Calculated properties

Al2Fe (space group Fd-3m, cubic)
functional: r2SCAN
net magnetization: 0.00 μ_B/atom

AlPd8Mn2 (space group C2/m, monoclinic)
functional: r2SCAN
abs(CQ) for Al: 2.74 MHz
highest nuclear quadrupole resonance frequency of aluminum: 0.778 MHz

Rh4Li8O11 (space group P1, triclinic)
functional: r2SCAN
net magnetization: 0.17 μ_B/atom

BAs(110)/SrSnO3(001) interface
functional: r2SCAN+rVV10 with HSE06 band edges
valence-band offset (BAs minus SrSnO3): 3.73 eV
conduction-band offset (BAs minus SrSnO3): 1.91 eV

IrLaSr2O6 (space group P2_1/c, monoclinic)
functional: HSE06
calculated E_gap: 1.07 eV

IrAg2F8 (space group C2/m, monoclinic)
functional: HSE06
calculated spin-resolved band gap (one channel): 5.00 eV

WNb2O8 (space group Cm, monoclinic)
functional: r2SCAN
remark: doubtful: it includes the strain energy of another functional's geometry
ΔHf: -2.67 eV per atom

Pb4CaSe5 (space group I4/mmm, tetragonal)
functional: r2SCAN+rVV10
energy above the hull (EAH): 9 meV atom⁻¹
energy of cohesion: 3.81 eV per atom
calculated density: 7.38 g/cm^3
formation energy with SOC: -0.907 eV per atom

NpNaN2 (space group C2/m, monoclinic)
functional: r2SCAN
cell volume per atom: 15.1 Å³ per atom

La6ZnGe2S14 (space group P3), electrons
functional: r2SCAN with spin–orbit coupling
Seebeck coefficient at 600 K and a carrier concentration of 1e+18 cm⁻³: -648 μV K⁻¹
Seebeck coefficient at 600 K and a carrier concentration of 1e+19 cm⁻³: -451 μV K⁻¹
Seebeck coefficient at 600 K and a carrier concentration of 1e+20 cm⁻³: -257 μV K⁻¹
Seebeck coefficient at 600 K and a carrier concentration of 1e+21 cm⁻³: -86 μV K⁻¹

Cr2MnNiO6 (space group R3, rhombohedral), for T = 600 K
functional: r2SCAN+U
third-order anharmonic force in classically sampled thermal configurations as a percent of the harmonic force: 18
percentage contribution of four-phonon processes to the scattering of heat-carrying phonons: 5
coherences' conductivity κC as a percentage of total lattice thermal conductivity: 3

C22H14N8O14 (space group P-1)
functional: r2SCAN+rVV10 shifted to the HSE06 gap
zero-frequency electronic refractive index: 1.96
ion-clamped dielectric constant: 3.85
n at 589 nm: 2.12
birefringence Δn at long wavelengths: 0.583
birefringence value (Δn) at λ = 589 nm: 0.732
Vd: 5.9

CdBi2O6 (space group P321, trigonal)
functional: r2SCAN
energy above the hull (EAH): 37 meV atom⁻¹
energy of cohesion: 3.51 eV per atom
calculated density: 8.32 g/cm^3
formation energy with SOC: -0.883 eV per atom

TaRhGe (space group Pnma), holes
functional: r2SCAN with spin–orbit coupling
remark: The undoped crystal's own electrons and holes change the coefficient by 10 μV/K or more up to 10²¹ per cm³ at 300 K, up to 10²¹ at 600 K and up to 10²¹ at 900 K, and the second set's often at heavier doping and lower temperature too. Those values hang on the overlap, and on giving electrons and holes the same relaxation time. HSE06 gives these bands no gap
Seebeck coefficient at 300 K and a carrier concentration of 1e+18 cm⁻³: 19 μV K⁻¹
Seebeck coefficient at 300 K and a carrier concentration of 1e+19 cm⁻³: 19 μV K⁻¹
Seebeck coefficient at 300 K and a carrier concentration of 1e+20 cm⁻³: 22 μV K⁻¹
Seebeck coefficient at 300 K and a carrier concentration of 1e+21 cm⁻³: 23 μV K⁻¹

C13H12N2O2 (space group Cc, monoclinic)
functional: r2SCAN+rVV10
Bader partial charge averaged over C sites: 0.29 e
Bader partial charge averaged over H sites: 0.11 e
Bader partial charge averaged over O sites: -1.23 e
Bader partial charge averaged over N sites: -1.30 e

zirconium monotelluride (space group P-6m2, hexagonal)
functional: r2SCAN
distance between the nearest zirconium and tellurium atoms: 2.93 Å

MnMgP2O7 (space group P-1, triclinic)
functional: r2SCAN+U
distance between the nearest phosphorus and oxygen atoms: 1.51 Å
distance between the nearest magnesium and oxygen atoms: 2.04 Å
distance between the nearest manganese and oxygen atoms: 2.11 Å

monoclinic bismuth scandium oxide
functional: r2SCAN
static dielectric constant: 36.0

LaAgInGa2 (space group I-4m2)
functional: r2SCAN
electric field gradient Vzz at In: -8.06 ×10²¹ V/m²
η of the EFG at In: 0.00
abs(CQ) for In: 150 MHz
highest nuclear quadrupole resonance frequency of indium: 25.1 MHz
electric field gradient Vzz at Ga: -1.23 ×10²¹ V/m²
η of the EFG at Ga: 0.10

Hf4VFe5 (space group P4/mmm)
functional: r2SCAN
ħω_p: 3.57 eV
Fermi-surface rms average of vF: 3.83 ×10⁵ m/s
interconnect figure of merit ρλ: 16.8 ×10⁻¹⁶ Ω m²
minimum plasma frequency: 2.34 eV
largest principal plasma frequency: 4.04 eV
ρλ product along the best axis: 13.0 ×10⁻¹⁶ Ω m²

Ag2OF2 (space group C2/m, monoclinic)
functional: r2SCAN
net magnetization: 0.00 μ_B/atom

ordered MgIn0.5Ga1.5 (space group C2/c, monoclinic)
functional: r2SCAN
cell volume per atom: 19.8 Å³ per atom

Al4ZnP4S (space group R3m, rhombohedral), temperature: 300, grain: 20
functional: r2SCAN
phonon thermal conductivity κph in the direction where it is highest, from the Boltzmann equation with r2SCAN at 300 K: 29.21 W/mK
directionally averaged lattice thermal conductivity κl at 300 K for a monoisotopic composition (Peierls–Boltzmann equation, r2SCAN): 24.25 W/mK
4ph scattering rate Γ_4ph normalised by the total rate for heat-carrying modes at 300 K (BTE with r2SCAN force constants): 7.8 %
Λ at κ_cum/κL = 0.5 (r2SCAN phonon BTE, 300 K): 78.3 nm
aa component of the lattice thermal conductivity tensor at 300 K (BTE with r2SCAN force constants): 29.21 W/mK
b-axis κl at T = 300 K obtained by solving the BTE with the r²SCAN functional: 29.21 W/mK

IrRhTa6 (space group Pm-3, cubic)
functional: r2SCAN
second-order elastic constant C11: 501 GPa
second-order elastic constant C12: 122 GPa
second-order elastic constant C44: 96.8 GPa